Simulation summary

Q: What does PET-OMat-S (machine-learned potential) give for Ti<sub>3</sub>As<sub>4</sub> (space group I-43d, #220)?
A: The volume of the unit cell (28 atoms) is 480.4 Å³ and the volume per atom is 17.16 Å³.

Q: What does HSE give for diniobium trioxide (Nb<sub>2</sub>O<sub>3</sub>) (space group R-3, #148)?
A: The volume of the unit cell (hexagonal axes, Z = 12) is 807.5 Å³.

Task: estimate the r²SCAN result for rubidium hexafluorotungstate(V) (RbWF<sub>6</sub>) (space group R-3, #148).
Answer: unit cell volume (hexagonal axes, 24 atoms) 383.1 Å³

Q: What does r²SCAN give for ZrCo<sub>6</sub>Ge<sub>3</sub>Si<sub>3</sub> (space group P-6m2, #187)?
A: The cell volume (13 atoms) is 160.1 Å³.

Task: estimate the r²SCAN result for NaLu3Ni2Ge6 (space group P6/mmm).
Answer: unit cell volume (12 atoms) 229.0 Å³

Task: estimate the r2SCAN+rVV10 result for BaPdP<sub>2</sub>O<sub>7</sub> (space group Pnma, #62).
Answer: unit cell volume (44 atoms) 618.6 Å³ and volume per atom 14.06 Å³

Q: What does GGA-PBEsol give for Sc<sub>2</sub>InN<sub>3</sub> (space group Immm, #71)?
A: The unit cell volume is 139.3 Å³ and the number of formula units Z is 2.

Q: What does MS-B86bl give for Mn<sub>3</sub>PtC (space group P-4m2, #115)?
A: The unit-cell volume (Z = 1) is 60.85 Å³ and the volume per atom is 12.17 Å³.

Q: What does HSE06+D3 give for NaInS<sub>2</sub> (space group R-3m, #166)?
A: The unit cell volume (hexagonal axes) is 237.7 Å³ and the number of formula units Z is 3.

Q: What does rVV10 give for ScBiAs<sub>2</sub>Se<sub>4</sub>Te<sub>2</sub> (space group Cm, #8)?
A: The conventional cell volume (Z = 2) is 559.4 Å³.

Q: What does rVV10 give for Ge<sub>3</sub>S<sub>5</sub>Se (space group Cm, #8)?
A: The volume of the conventional unit cell is 378.2 Å³, the number of formula units Z is 2 and the volume per atom is 21.01 Å³.

Task: estimate the GGA-PBEsol result for ordered Cd<sub>0.5</sub>Zn<sub>0.5</sub>S (space group P3m1, #156).
Answer: unit cell volume (4 atoms) 87.71 Å³